| Crystal | Symmetry | Theory | Remark | Heat of formation [eV/atom] |
|---|---|---|---|---|
| NbFe2Al | P4/mmm, No. 123 | DFT (PBEsol) | - | -0.32 |
| ordered AlAs0.25Sb0.75 | I-42m, No. 121 | optB88-vdW | - | -0.31 |
| TaCl3Br | C2/m, No. 12 | optB88-vdW | doubtful: it includes the strain energy of another functional's geometry | -1.48 |
| TlNiUS3 | Cmcm, No. 63 | r2SCAN meta-GGA | - | -1.17 |